First-principles data

With r2SCAN meta-GGA, we obtain for Re₆OsIr in P-3m1 a volume of the unit cell (16 atoms) of 231.8 Å³ and a volume per atom of 14.49 Å³.
With GFN1-xTB (tight binding), we obtain for Cu7Zn in P2/m a unit cell volume of 116.9 Å³, a number of atoms in the cell of 8 and a volume per atom of 14.61 Å³.
Calculations on SbBN₂ in Pmmn with rev-vdW-DF2 yield a unit-cell volume of 93.69 Å³, a number of atoms in the cell of 8 and a volume per atom of 11.71 Å³.
Calculations on YbNi4Zn in F-43m with DFT (PBEsol) (remark: doubtful) yield a cell volume V of 310.6 Å³ and a number of atoms in the cell of 24.
Calculations on Be₄Te₃Se in P-4m2 with r2SCAN meta-GGA yield a unit-cell volume of 169.8 Å³ and a number of formula units Z of 1.
Calculations on TaMoNiAl in F-43m with SOGGA yield a cell volume (Z = 4) of 229.9 Å³.
With DFT (PBEsol), we obtain for BaRh₂Sn in R-3m a unit cell volume (hexagonal axes, Z = 3) of 294.9 Å³.
Calculations on SrMg₂PtSn in I4mm with r2SCAN meta-GGA yield a unit cell volume of 247.5 Å³ and a number of formula units Z of 2.
With HSE12s, we obtain for V2IrRh5 in Amm2 a cell volume of 209.5 Å³ and a number of atoms in the cell of 16.
With r2SCAN meta-GGA, we obtain for TmRuSi in Pnma a cell volume V of 207.0 Å³, a number of formula units Z of 4 and a volume per atom of 17.25 Å³.
Calculations on Fe₃CoMnNi in P4mm with MACE-MPA-0 (machine-learned potential) yield a volume of the conventional unit cell of 67.95 Å³, a number of formula units Z of 1 and a volume per atom of 11.32 Å³.
Calculations on Mg₂ZrTiO₆ in P4/mmm with rigid-ion Morse (force field) yield a unit-cell volume of 126.7 Å³ and a number of formula units Z of 1.